First-principles data

Ga2PtPdCa [P4/nmm, no. 129] by r²SCAN => ω_p 4.20 eV, r.m.s. Fermi speed 4.72 ×10⁵ m/s, product of electrical resistivity ρ and carrier mean free path λ 14.9 ×10⁻¹⁶ Ω m², ω_p,min 3.65 eV, maximum Drude plasma frequency 4.44 eV, ρλ product along the best axis 12.6 ×10⁻¹⁶ Ω m²
AgInZrS4 [Imma] by r²SCAN => electronic part of the relative permittivity (ε_el) 8.27, ionic dielectric constant 18.0, real part of the refractive index 2.88, birefringence Δn 0.160, R (below E_g) 0.234, electronic polarisability 26.9 Å³ per formula unit